r2SCAN+rVV10 with HSE06 band edges gives WS2 on WSe2 (remark: this method failed a lab check: barrier for holes) a valence band offset (WSe2 relative to WS2) of 0.603 eV.

r2SCAN+rVV10 gives As1 Cs3 Se3 [P213] a ΔE_f of -1.10 eV/atom.